monoclinic SiH4 [#15], at p = 8 GPa by rev-vdW-DF2 → median of the optical transition energies 7.806 eV